[r²SCAN+rVV10 with HSE06 band edges] chalcopyrite CaGeN2(110)/trigonal Pr2O3(01-11) interface, fit 2 (remark: 4f levels left out): valence band offset ΔEv (positive if lower in Pr2O3) = 1.16 eV, conduction band offset ΔEc (positive if lower in Pr2O3) = -0.0251 eV
[r2SCAN meta-GGA] AgSnGeS4 (Imma), 119Sn Mössbauer spectrum: isomer shift (IS) at the Sn site relative to CaSnO3 or SnO2 = 1.23 mm/s, nuclear quadrupole splitting of Sn = 0.30 mm/s, electric field gradient (EFG) Vzz at tin nuclei = -3.42 ×10²¹ V/m², (Vxx − Vyy)/Vzz at the Sn site = 0.55
[r²SCAN with HSE06 band edges] CaFe2O4-type Sc2SrO4, H interstitial defect (H_i), in the growth regime where the defect forms most readily: defect formation energy at the valence band maximum (q = +1) = -1.67 eV, defect formation energy at the valence band maximum (q = -1) = 6.23 eV
[r²SCAN+rVV10] ErTbGeBr2 (P3m1) (remark: 4f levels left out): formation energy relative to the convex hull = 1 meV per atom, crystal density = 6.55 g/cm³
[r²SCAN's bands fitted to HSE06's (with spin-orbit coupling)] InMg2AgS4 (Cm): HSE06+SOC band gap of the bands used = 1.72 eV
[r2SCAN meta-GGA] La3ScS6 (Pnnm): electron band mass = 0.56 m₀
[PBEsol with spin–orbit coupling] TaHfN (P4/nmm): electron-phonon resistivity at 300 K = 24 uOhm cm
[r2SCAN meta-GGA] Cu6Ag (Immm), (010) facet, slab thickness = 3.5 Å: surface energy per unit area = 1.6 J/m^2